First-principles data

Q: What does r2SCAN+rVV10 give for triclinic C10H4Cl2N2S (space group P-1, triclinic)?
A: The energy above hull is 334 meV/atom, the cohesive energy is 5.27 eV/atom and the density is 1.81 g/cm³.

Task: estimate the r2SCAN+rVV10 result for trigonal Sn2SrSe3 (space group P-3m1, trigonal).
Answer: energy above hull 71 meV/atom, cohesive energy 3.87 eV/atom, density 5.48 g/cm³ and formation energy with spin-orbit coupling -1.034 eV/atom

Q: What does r2SCAN+U give for monoclinic CrO5P (space group Cc, monoclinic)?
A: The energy above hull is 32 meV/atom and the density is 3.35 g/cm³.

Q: What does r2SCAN+rVV10 give for triclinic NpInNa2Cl8 (space group P-1, triclinic)?
A: The energy above hull is 62 meV/atom, the cohesive energy is 3.68 eV/atom, the density is 3.55 g/cm³ and the formation energy with spin-orbit coupling is -1.967 eV/atom.

Task: estimate the r2SCAN result for triclinic PbBa2O3 (space group P-1, triclinic).
Answer: energy above hull 42 meV/atom, cohesive energy 4.84 eV/atom, density 6.54 g/cm³ and formation energy with spin-orbit coupling -2.248 eV/atom

Q: What does r2SCAN give for orthorhombic SrMgF4 (strontium magnesium fluoride) (space group Cmc2_1, orthorhombic)?
A: The energy above hull is 18 meV/atom, the cohesive energy is 5.19 eV/atom and the density is 3.92 g/cm³.
Measurements on SrMgF4 (Cmcm) find a density of 3.9 g/cm³ (X-ray density, X-ray powder diffraction).

Task: estimate the r2SCAN result for orthorhombic SnZn2Ca8 (space group Imm2, orthorhombic).
Answer: energy above hull 38 meV/atom, cohesive energy 2.34 eV/atom, density 2.69 g/cm³ and formation energy with spin-orbit coupling -0.264 eV/atom

Task: estimate the r2SCAN result for AgInF4 (space group C2/c).
Answer: energy above hull 45 meV/atom, cohesive energy 3.69 eV/atom and density 5.72 g/cm³

Q: What does r2SCAN+rVV10 give for C23H24Cl2CoN5O2P (space group P1)?
A: The energy above hull is 217 meV/atom, the cohesive energy is 4.90 eV/atom and the density is 1.59 g/cm³.

Q: What does r2SCAN give for BaTa4O11 (space group P6322)?
A: The energy above hull is 12 meV/atom, the cohesive energy is 7.26 eV/atom, the density is 8.00 g/cm³ and the formation energy with spin-orbit coupling is -3.182 eV/atom.

Task: estimate the r2SCAN+U+rVV10 result for Na3Tl3MnBr8 (space group R-3m).
Answer: energy above hull 39 meV/atom, density 4.84 g/cm³ and formation energy with spin-orbit coupling -1.286 eV/atom

Task: estimate the r2SCAN+rVV10 result for Na3Ce3PaS8 (space group R-3m).
Answer: energy above hull 41 meV/atom, cohesive energy 5.22 eV/atom, density 4.17 g/cm³ and formation energy with spin-orbit coupling -2.021 eV/atom